Simulation summary

Crystal, Space group, System, Functional, Remark, Seebeck coefficient α for a doping density of 1e+18/cm³ at 600 K [μV K⁻¹], Seebeck coefficient α for a doping density of 1e+19/cm³ at 600 K [μV K⁻¹], Seebeck coefficient α for a doping density of 1e+20/cm³ at 600 K [μV K⁻¹], Seebeck coefficient α for a doping density of 1e+21/cm³ at 600 K [μV K⁻¹]
BaLaAuO3, Cmcm, holes, r²SCAN with spin–orbit coupling, -, 767, 569, 371, 174
tetragonal barium scandium fluoride Ba3Sc2F12, "P4/mbm, no. 127", positive charge carriers (holes), r²SCAN with spin–orbit coupling, "The holes are so heavy that they may hop rather than move in bands, which the calculation assumes", 807, 609, 411, 218
rhombohedral Na3VO3S, "R3c, no. 161", positive charge carriers (holes), r²SCAN with spin–orbit coupling, "The holes are so heavy that they may hop rather than move in bands, which the calculation assumes", 827, 629, 430, 231
monoclinic PtSeO3, "P21/m, no. 11", n-type conduction, HSE06 with spin–orbit coupling, -, -712, -514, -318, -141